{"compound": "TiSnO3", "space_group": "P21/m", "system": "interstitial Ti", "method": "r²SCAN+rVV10 with HSE06 band edges", "remark": "further charges may be stable", "FWHM at 300 K of the luminescence from hole capture by a centre of charge +2 [eV]": 0.53}
{"compound": "bridgmanite (MgSiO3)", "space_group": "Pnma", "system": "Mn on Mg's site", "method": "r²SCAN with HSE06 band edges", "photoluminescence linewidth at 300 K for recombination of a conduction-band electron with the defect in charge state +1 [eV]": 0.89}
{"compound": "Zn2Si2As3P", "space_group": "C2", "system": "Co(Zn)", "method": "r²SCAN with HSE06 band edges", "FWHM at 300 K of the luminescence from hole capture by a centre of charge -1 [eV]": 0.22}
{"compound": "Ca2ZnO3", "space_group": "Cmc21", "system": "Li(Zn)", "method": "r²SCAN with HSE06 band edges", "photoluminescence linewidth at 300 K for recombination of a conduction-band electron with the defect in charge state 0 [eV]": 0.64}
{"compound": "RhSbP", "space_group": "P21/c", "system": "O(P)", "method": "r²SCAN with HSE06 band edges", "FWHM at 300 K of the luminescence from hole capture by a centre of charge 0 [eV]": 0.21}
{"compound": "InGaO3", "space_group": "R-3", "system": "Mg(In)", "method": "r²SCAN with HSE06 band edges", "photoluminescence linewidth at 300 K for recombination of a conduction-band electron with the defect in charge state 0 [eV]": 0.70}
{"compound": "CaCuN", "space_group": "P42/mmc", "system": "N vacancy", "method": "r²SCAN with HSE06 band edges", "FWHM at 300 K of the luminescence from hole capture by a centre of charge 0 [eV]": 0.25}
{"compound": "wolframite-type indium vanadate", "system": "H(i)", "method": "r²SCAN with HSE06 band edges", "FWHM at 300 K of the luminescence from hole capture by a centre of charge 0 [eV]": 0.53}
{"compound": "MgBeSn2As4", "space_group": "I-4", "system": "Sb(Sn), Wyckoff position 2b at (0, 0, 0.5)", "method": "r²SCAN+rVV10 with HSE06 band edges", "FWHM at 300 K of the luminescence from hole capture by a centre of charge 0 [eV]": 0.23}
{"compound": "beta-Ga2O3", "space_group": "C2/m", "system": "Mo on Ga's site, site 4i at 0.09 0 0.29", "method": "DD-RSH-CAM", "photoluminescence linewidth at 300 K for recombination of a conduction-band electron with the defect in charge state +3 [eV]": 0.82}
{"compound": "CdAlSbTe", "space_group": "R3m", "system": "Cr(Al)", "method": "r²SCAN+rVV10 with HSE06 band edges", "photoluminescence linewidth at 300 K for recombination of a conduction-band electron with the defect in charge state 0 [eV]": 0.21}
{"compound": "6H-zinc sulphide", "system": "Fe(Zn), Wyckoff site 2b, x = 1/3, y = 2/3, z = 0.83", "method": "hybrid DFT (HSE06)", "photoluminescence linewidth at 300 K for recombination of a conduction-band electron with the defect in charge state +1 [eV]": 0.34}
{"compound": "gallium(II) sulfide", "space_group": "P-6m2", "system": "P(S), Wyckoff position 2i (2/3, 1/3, 0.15)", "method": "r²SCAN+rVV10 with HSE06 band edges", "photoluminescence linewidth at 300 K for recombination of a conduction-band electron with the defect in charge state 0 [eV]": 0.33}
{"compound": "cotunnite HfO2", "space_group": "Pnma", "system": "Nb on Hf's site", "method": "r²SCAN with HSE06 band edges", "remark": "further charges may be stable", "FWHM at 300 K of the luminescence from hole capture by a centre of charge 0 [eV]": 0.62}
{"compound": "Ba3(BO3)As", "space_group": "P63/mmc", "system": "N(O)", "method": "r²SCAN with HSE06 band edges", "remark": "further charges may be stable", "photoluminescence linewidth at 300 K for recombination of a conduction-band electron with the defect in charge state 0 [eV]": 0.52}
{"compound": "SrGeO3", "space_group": "P-1", "system": "N on O's site, site 2i at 0.31 0.63 0.67", "method": "r²SCAN with HSE06 band edges", "photoluminescence linewidth at 300 K for recombination of a conduction-band electron with the defect in charge state 0 [eV]": 0.68}
{"compound": "AgGaS2", "space_group": "Pna21", "system": "interstitial Ga", "method": "r²SCAN with HSE06 band edges", "remark": "further charges may be stable", "photoluminescence linewidth at 300 K for recombination of a conduction-band electron with the defect in charge state +2 [eV]": 0.33}
{"compound": "ferroelectric LiTaO3", "space_group": "R3c", "system": "Ti on Ta's site", "method": "r²SCAN with HSE06 band edges", "photoluminescence linewidth at 300 K for recombination of a conduction-band electron with the defect in charge state 0 [eV]": 0.71}
{"compound": "double perovskite Ba2MgWO6", "space_group": "Fm-3m", "system": "Mg on W's site", "method": "r²SCAN with HSE06 band edges", "photoluminescence linewidth at 300 K for recombination of a conduction-band electron with the defect in charge state -3 [eV]": 0.53}
{"compound": "BaAl2(P2O7)2", "space_group": "P-1", "system": "V(O), 2i Wyckoff site with reduced coordinates (0.07, 0.68, 0.26)", "method": "r²SCAN with HSE06 band edges", "photoluminescence linewidth at 300 K for recombination of a conduction-band electron with the defect in charge state +1 [eV]": 1.02}
{"compound": "tungstenite (tungsten disulphide)", "space_group": "P63/mmc", "system": "Sn(S)", "method": "r²SCAN+rVV10 with HSE06 band edges", "photoluminescence linewidth at 300 K for recombination of a conduction-band electron with the defect in charge state 0 [eV]": 0.22}
{"compound": "Zn4V2O9", "space_group": "P21", "system": "vanadium antisite on the Zn site, 2a site at (0.28, 0.7, 0.39)", "method": "r²SCAN with HSE06 band edges", "photoluminescence linewidth at 300 K for recombination of a conduction-band electron with the defect in charge state +3 [eV]": 0.56}
{"compound": "Ca5Si2N6", "space_group": "C2/m", "system": "Si(N), 4i Wyckoff site with reduced coordinates (0.39, 0, 0.58)", "method": "r²SCAN with HSE06 band edges", "photoluminescence linewidth at 300 K for recombination of a conduction-band electron with the defect in charge state 0 [eV]": 0.48}
{"compound": "Cd2Sn2SbP3", "space_group": "C2", "system": "Cd vacancy", "method": "r²SCAN+rVV10 with HSE06 band edges", "remark": "further charges may be stable", "photoluminescence linewidth at 300 K for recombination of a conduction-band electron with the defect in charge state -1 [eV]": 0.21}
{"compound": "alpha-PbO2-type germania", "system": "Al(Ge)", "method": "r²SCAN with HSE06 band edges", "remark": "further charges may be stable", "photoluminescence linewidth at 300 K for recombination of a conduction-band electron with the defect in charge state 0 [eV]": 0.72}
{"compound": "tetragonal zirconium dioxide", "system": "Co(i)", "method": "hybrid DFT (HSE06)", "remark": "further charges may be stable", "FWHM at 300 K of the luminescence from hole capture by a centre of charge +1 [eV]": 0.62}
{"compound": "La4Al2O9", "space_group": "P21/c", "system": "Mg(La), reduced coordinates (0.47, 0.58, 0.19), position 4e", "method": "r²SCAN with HSE06 band edges", "photoluminescence linewidth at 300 K for recombination of a conduction-band electron with the defect in charge state 0 [eV]": 0.75}
{"compound": "RuPS", "space_group": "P21/c", "system": "Cl(S)", "method": "r²SCAN with HSE06 band edges", "FWHM at 300 K of the luminescence from hole capture by a centre of charge 0 [eV]": 0.25}
{"compound": "Ag2CdSiSe3S", "space_group": "Cm", "system": "V(S)", "method": "r²SCAN+rVV10 with HSE06 band edges", "FWHM at 300 K of the luminescence from hole capture by a centre of charge -1 [eV]": 0.27}
{"compound": "calcium bismuth tantalate", "space_group": "Cmc21", "system": "Bi(Ta)", "method": "r²SCAN with HSE06 band edges", "photoluminescence linewidth at 300 K for recombination of a conduction-band electron with the defect in charge state -1 [eV]": 0.64}
{"compound": "AgGaP2Se6", "space_group": "P-31c", "system": "Sb on Se's site", "method": "r²SCAN+rVV10 with HSE06 band edges", "FWHM at 300 K of the luminescence from hole capture by a centre of charge -1 [eV]": 0.37}
{"compound": "silicon dioxide", "space_group": "I-42d", "system": "C(O)", "method": "r²SCAN with HSE06 band edges", "FWHM at 300 K of the luminescence from hole capture by a centre of charge -1 [eV]": 0.82}